First-principles data

| crystal | theory | remark | result |
|---|---|---|---|
| Ti (0001)/AlF₃ (112̄0) | r²SCAN+rVV10 | the interface didn't stay intact | spacing 1.24 Å |
| Cd (0001)/polar orthorhombic hafnia-structured ZrO₂ (100) | r²SCAN+rVV10 | - | spacing 2.57 Å |
| Pd(111) on SrSnO3(001) (orthorhombic perovskite structure) | r²SCAN+rVV10 | - | spacing 1.66 Å |
| single-layer WS₂/TaN (100) | r²SCAN+rVV10 | - | spacing 2.711 Å; work function of the contact 3.129 eV; change of vacuum level on adding the sheet 1.080 eV |
| Sn (100)/GaN (101̄0) | r²SCAN+rVV10 | - | spacing 2.30 Å |
| Pt (001)/LiGaO₂ (010) | r²SCAN+rVV10 | - | spacing 2.07 Å |
| Re (0001)/SnO₂ (110) | r²SCAN+rVV10 | - | spacing 1.80 Å |